Calculated properties

1. V2MnNiIr2Al2 [P-4m2, tetragonal]: DFT (r2SCAN) Curie temperature TC 567 K, TMF 984 K, θCW -1490 K, spin-wave bandwidth 388 meV
2. dicesium neptunate [I4/mmm, tetragonal]: DFT (r2SCAN) C11 134 GPa, C12 28.2 GPa, C13 19.9 GPa, C33 49.8 GPa, C44 10.9 GPa, C66 41.0 GPa
3. barium orthostannate (001) [I4/mmm] on a gallium arsenide (100) [F-43m] substrate: r²SCAN+rVV10 with HSE06 band edges valence band offset of Ba2SnO4 with respect to GaAs -3.04 eV, conduction band offset of Ba2SnO4 with respect to GaAs 0.08 eV
4. AcBiPa2O8 [Pmmm]: DFT (r2SCAN) formation energy from the elements -3.35 eV atom⁻¹
5. stibnite antimony(III) sulfide [Pnma, orthorhombic]: DFT-PBEsol (remark: the highest of several in any direction) wavenumber of the LO mode at the zone centre 325 cm-1
6. Ba3Y2O5Br2 [I4/mmm, tetragonal]: DFT (r2SCAN) calculated band gap 4.25 eV
7. C2/c BiO2(100) on Pmc21 AlGaN2(100) [wurtzite (11-20)]: r²SCAN+rVV10 work of separation per unit area 1.34 J m⁻², shortest nearest-neighbor distance across the interface 1.88 Å, interfacial dipole shift -1.67 eV
8. barium molybdenum oxide Ba3Mo2O9 [R-3c, rhombohedral]: DFT (r2SCAN) E above hull 8 meV/atom, atomisation energy per atom 5.86 eV atom⁻¹, ρ 6.02 g cm⁻³
9. silicon(001) with a Ca5Si3 overlayer, with Ga segregated at the interface: r²SCAN with HSE06 band edges (remark: this method failed its lab check) Ec − EF at the interface 0.91 eV, EF − Ev at the interface 0.21 eV
10. rhombohedral Sb2Te3 [R-3m], interstitial Ti: r²SCAN+rVV10 with HSE06 band edges (remark: further charges may be stable) unpaired-electron count n_unp at a net charge of +3 1
11. black dioptase (copper(II) metasilicate) [R-3, rhombohedral], 600 K: DFT (r2SCAN) intragranular κ_lat along the a axis (grain size 100 nm) 2.6 W/(m·K), κL ∥ b (within one 100 nm grain) 2.6 W/(m·K), lattice thermal conductivity κL of an individual 100 nm crystallite along the c axis 2.7 W/(m·K)
12. Cr3Rh3Ir2 intermetallic [Immm, orthorhombic]: DFT (r2SCAN) net magnetization 0.24 μB/atom